With DFT (r2SCAN), we obtain for Ir-193 Moessbauer spectrometry of Fe$_2$IrGa in F-43m an isomer shift against Ir metal (Ir) of 0.15 mm/s and a quadrupole splitting (Ir) of 0.00 mm/s.

With DFT (r2SCAN), we obtain for the 193Ir Mössbauer spectrum of Rh2IrS6 in C2/m an isomer shift against Ir metal (Ir) of -0.44 mm/s.

With DFT (r2SCAN), we obtain for Ir-193 Moessbauer spectrometry of CaLaIr$_2$Zn in Imm2 an isomer shift against Ir metal (Ir) of 1.51 mm/s.

With DFT (r2SCAN), we obtain for Ir-193 Moessbauer spectrometry of YIrSb in Pnma an isomer shift against Ir metal (Ir) of -0.05 mm/s.

Calculations on Ir-193 Moessbauer spectrometry of La$_2$IrCu in P2$_1$/m with DFT (r2SCAN) yield an isomer shift against Ir metal (Ir) of 2.43 mm/s.

Calculations on Ir-193 Moessbauer spectrometry of Mg$_3$Ir$_3$Zn$_2$B in P-62m with DFT (r2SCAN) yield an isomer shift against Ir metal (Ir) of -0.40 mm/s.

With DFT (r2SCAN), we obtain for the 193Ir Mössbauer spectrum of Ir2PdZn4 in I4/mmm an isomer shift against Ir metal (Ir) of -0.86 mm/s.

Calculations on the 193Ir Mössbauer spectrum of TbIr3B2 in P6/mmm with DFT (r2SCAN) yield an isomer shift against Ir metal (Ir) of 0.03 mm/s.

With DFT (r2SCAN), we obtain for Ir-193 Moessbauer spectrometry of Y$_2$IrAs in Amm2 an isomer shift against Ir metal (Ir) of 1.65 mm/s.

With DFT (r2SCAN), we obtain for Ir-193 Moessbauer spectrometry of MgIrPdGa in F-43m an isomer shift against Ir metal (Ir) of -0.55 mm/s and a quadrupole splitting (Ir) of 0.00 mm/s.

With DFT (r2SCAN), we obtain for Ir-193 Moessbauer spectrometry of HfRhIrAl in I-4m2 an isomer shift against Ir metal (Ir) of 0.56 mm/s.

With DFT (r2SCAN), we obtain for Ir-193 Moessbauer spectrometry of MgZrIrPt in F-43m an isomer shift against Ir metal (Ir) of 1.18 mm/s and a quadrupole splitting (Ir) of 0.00 mm/s.

Calculations on Ir-193 Moessbauer spectrometry of Ti$_2$IrPd$_2$PtAl$_2$ in P-4m2 with DFT (r2SCAN) yield an isomer shift against Ir metal (Ir) of 1.15 mm/s.

Calculations on Ir-193 Moessbauer spectrometry of CaIrZnAl in C2/m with DFT (r2SCAN) yield an isomer shift against Ir metal (Ir) of 1.29 mm/s.

Calculations on the 193Ir Mössbauer spectrum of IrTe7Br7 in P-1 with r2SCAN+rVV10 yield an isomer shift against Ir metal (Ir) of -0.69 mm/s.

With DFT (r2SCAN), we obtain for the 193Ir Mössbauer spectrum of CaLa3Ir in P21 an isomer shift against Ir metal (Ir) of 2.99 mm/s.

Calculations on the 193Ir Mössbauer spectrum of Tb3Ir2Ge3 in Cmcm with DFT (r2SCAN) yield an isomer shift against Ir metal (Ir) of 0.52 mm/s.

Calculations on Ir-193 Moessbauer spectrometry of CrIr$_3$ in P6$_3$/mmc with DFT (r2SCAN) yield an isomer shift against Ir metal (Ir) of 0.64 mm/s.

Calculations on the 193Ir Mössbauer spectrum of FeRh3Ir in P21/m with DFT (r2SCAN) yield an isomer shift against Ir metal (Ir) of 0.69 mm/s.

With DFT (r2SCAN), we obtain for Ir-193 Moessbauer spectrometry of double perovskite Pr$_2$MgIrO$_6$ an isomer shift against Ir metal (Ir) of -1.03 mm/s.

Calculations on Ir-193 Moessbauer spectrometry of La$_2$IrCu$_3$Ga$_4$ in P-4m2 with DFT (r2SCAN) yield an isomer shift against Ir metal (Ir) of 0.60 mm/s.